First-principles data

[LDA] Ag2Cs2MgS4Zn [No. 21]: unit-cell volume = 488.9 Å³, number of formula units Z = 2
[r2SCAN+rVV10] pseudowollastonite-type BaGeO3: volume of the conventional unit cell (Z = 12) = 1081 Å³, volume per atom = 18.02 Å³
[PBE] HgTe2Zn [No. 186]: volume of the conventional unit cell = 262.9 Å³, number of formula units Z = 2
[rVV10] PbBi2S2Te2 [R-3m]: unit-cell volume (hexagonal axes, Z = 3) = 656.5 Å³, volume per atom = 31.26 Å³
[r2SCAN] Ag3Al2Au [No. 38]: unit cell volume (12 atoms) = 196.9 Å³
[PET-OMAD-S (machine-learned potential)] CdCu2Se2SiTe2 [No. 42]: cell volume = 787.1 Å³, number of formula units Z = 4
[PBEsol] Cu3In2Pd3SbSn [No. 6]: volume of the unit cell = 175.5 Å³, number of formula units Z = 1
[r2SCAN] Ga3InLu2O9 [No. 185]: unit cell volume = 351.3 Å³, number of atoms in the cell = 30, volume per atom = 11.71 Å³
[r2SCAN] CdMgO4Zn2 [No. 121]: volume of the conventional unit cell = 204.3 Å³, number of formula units Z = 2, volume per atom = 12.77 Å³
[HSE06] Cs2LiSb [No. 63]: unit-cell volume (16 atoms) = 705.0 Å³, volume per atom = 44.06 Å³
[MS0] In3PAs2 [I-4m2]: cell volume V (12 atoms) = 332.4 Å³
[r2SCAN] Ru3Si4Zr2 [No. 15]: cell volume = 1068 Å³, number of formula units Z = 8, volume per atom = 14.83 Å³